First-principles data

DFT-r2SCAN predicts that SrIrZn [Imma] has a mean density of states in a window of roughly ±0.2 eV centred on EF of 0.604 states/eV per atom, a Drude plasma energy ħω_p averaged over directions of 3.336 eV and a product of resistivity and electron mean free path, averaged over directions of 19.26 10⁻¹⁶ Ω m².
WC gives rhombohedral PtCoO2 [#166] (+3% uniaxial strain along [0001]) a mean density of states in a window of roughly ±0.2 eV centred on EF of 0.279 states/eV per atom and a Fermi-surface average of vF of 4.555 10⁵ m/s.
DFT-HSE06 gives trigonal NbMo5 [#164] a mean density of states in a window of roughly ±0.2 eV centred on EF of 0.448 states/eV per atom.
DFT-PBEsol gives tetragonal Pt8Sn [#139] (+1.6% biaxial strain in the (110) plane) a mean density of states in a window of roughly ±0.2 eV centred on EF of 1.009 states/eV per atom, an energy difference ΔE with respect to the unstrained lattice of 4.971 meV per atom and a half-trace of the in-plane stress tensor (compression negative) of 2.909 GPa.